DFT results

| formula | symmetry | theory | result |
|---|---|---|---|
| AlInGa6Sb6As2 | Imm2 | r2SCAN | cell volume 902.6 Å³; number of formula units Z 2 |
| ordered Sn₀.₅Si₀.₅C | P6₃mc, No. 186 | PBEsol | unit cell volume (8 atoms) 104.3 Å³; volume per atom 13.04 Å³ |
| CaGaGeH | P3m1 | PBE | cell volume V (4 atoms) 72.40 Å³ |
| SrFeOS | P21/m | r2SCAN | unit cell volume 143.2 Å³; number of formula units Z 2 |
| BCd₂F₂O₃Rb | R32, No. 155 | PBE | unit cell volume (hexagonal axes) 586.6 Å³; number of formula units Z 3; volume per atom 21.73 Å³ |
| LaCuO3 | Pm-3m | HSE06 | unit-cell volume 56.30 Å³; number of atoms in the cell 5 |
| Cd₃STe₂ | Imm2, No. 44 | PBEsol | cell volume (Z = 2) 369.1 Å³; volume per atom 30.76 Å³ |
| Ni6CuAgIn4 | I4/mmm | HSEsol | cell volume 330.5 Å³; number of atoms in the cell 24 |
| AlAsIn₂P₂ | P3m1, No. 156 | r2SCAN | volume of the conventional unit cell 148.6 Å³; number of atoms in the cell 6 |
| Ag₉Au₁₇Bi | Imm2, No. 44 | r2SCAN | volume of the conventional unit cell 964.4 Å³; number of formula units Z 2 |
| BiIn₂La | P4/mmm, No. 123 | r2SCAN+rVV10 | conventional cell volume 112.6 Å³; number of atoms in the cell 4 |
| chalcopyrite As₂CdGe | - | PET-MAD-S 1.6 (machine-learned potential) | cell volume V (16 atoms) 404.3 Å³; volume per atom 25.27 Å³ |
| Ti4RuIrSi4 | C2/m | vdW-DF2 | cell volume V 313.2 Å³; number of formula units Z 2 |
| In4Ga4As3P5 | Amm2 | r2SCAN | unit-cell volume 762.7 Å³; number of formula units Z 2; volume per atom 23.84 Å³ |
| Co₂Ni₅W₅ | C2/m, No. 12 | PET-OMat-S (machine-learned potential) | conventional cell volume 309.9 Å³; number of formula units Z 2; volume per atom 12.91 Å³ |
| AlAu₂In | P4/mmm, No. 123 | LDA | unit-cell volume 70.94 Å³; number of formula units Z 1 |